Values from experiment

Experiment gives NdS (Fm-3m, NaCl type, separated from specific heat at medium temperatures) a Sommerfeld coefficient of 3.56 mJ/(mol K²). Experiments find that Ir has a Sommerfeld coefficient of 3.19 mJ/(mol K²). Experiment gives Na0.33V2O5 (β, linear term in insulating oxide, not metallic electrons) a Sommerfeld coefficient of 9.82 mJ/(mol K²). Experiment gives LuCu2Si2 (polycrystal) a Sommerfeld coefficient of 2.3 mJ/(mol K²). Experiment gives Sc0.756In0.244 (in 10 T field; nominal Sc3In with 24.4% In) a Sommerfeld coefficient of 10.7 mJ/(mol K²). Experiment gives PrNi5 (low-temperature value) a Sommerfeld coefficient of 37.02 mJ/(mol K²).